Experimental results

## Mn3Al2Si3O12 (powder, spessartine)
Lab-measured results
bulk modulus: 172 GPa

## Cu (isothermal)
Lab-measured results
bulk modulus: 137 GPa

## Fe80B20 (amorphous, derived from measured elastic constants, 298 K)
Lab-measured results
bulk modulus: 141 GPa